formula  symmetry  method  result
LaMn₃AlN₄  No. 2  r²SCAN  total spin moment 0.00 μB/formula unit
C₁₀H₆Cl₂CuI₄N₂  No. 2  vdW-DF-C09  total magnetic moment 1.0 μB/formula unit